DFT results

Task: estimate the r2SCAN result for the (110) surface of Ba2CuSn3 (Fmmm).
Answer: surface energy 0.63 J/m2

Q: What does r2SCAN give for hexagonal Sc<sub>3</sub>Ni<sub>2</sub>Ag<sub>3</sub> (No. 189)?
A: The unscreened plasma energy of free electrons is 3.88 eV, the least unscreened plasma energy over polarisations is 3.68 eV, the lowest plasmon is 11.12 eV, the plasmonic quality −ε1/ε2 at 633 nm is 0.38, the sunlight absorbed by an opaque piece is 39 % and the daylight through a 10 nm film is 31 %.

Q: What does r2SCAN + spin-orbit coupling give for triclinic C<sub>7</sub>H<sub>9</sub>N<sub>2</sub>NaO<sub>6</sub> (No. 2) (remark: The undoped crystal's own electrons and holes change the coefficient by 10 μV/K or more up to 10¹⁸ per cm³ at 900 K, and the second set's often at heavier doping and lower temperature too. Those values hang on the gap, and on giving electrons and holes the same relaxation time. r2SCAN usually makes a gap too narrow. HSE06 gives these bands a gap of 2.17 eV; The holes are so heavy that they may hop rather than move in bands, which the calculation assumes)?
A: The undoped conductivity over relaxation time (900 K) is 0.0015 ×10¹⁸ per Ω m s.

Task: estimate the r2SCAN result for Pu3NH5 (C2/c).
Answer: sizes of spin moments (with spin-orbit coupling, N) 0.16 μB and sizes of spin moments (with spin-orbit coupling, Pu) 4.02 μB

Task: estimate the PBEsol result for Ca2Zn3Si (R-3m).
Answer: lowest optical phonon at the zone centre (negative if imaginary) 105.6 cm⁻¹

Task: estimate the r2SCAN result for tetragonal Mn<sub>12</sub>Zn<sub>4</sub>CN<sub>3</sub> (No. 123).
Answer: nearest neighbours (Mn–N) 1.92 Å, nearest neighbours (Mn–C) 1.96 Å and nearest neighbours (Mn–Zn) 2.73 Å

Task: estimate the r2SCAN+rVV10 result for orthorhombic Ba<sub>2</sub>CrS<sub>3</sub> (No. 62).
Answer: plasma frequency 1.15 eV, rms Fermi velocity 1.75 ×10⁵ m/s, resistivity times mean free path 75.4 ×10⁻¹⁶ Ω m², lowest plasma frequency 0.15 eV, highest plasma frequency 1.91 eV and resistivity times mean free path along best axis 28.2 ×10⁻¹⁶ Ω m²

Q: What does HSE06 + spin-orbit coupling give for Sr2GaGeN (P21/m)?
A: The undoped Seebeck coefficient (300 K) is 414 μV/K, the undoped Seebeck coefficient (600 K) is 226 μV/K and the undoped Seebeck coefficient (900 K) is 168 μV/K.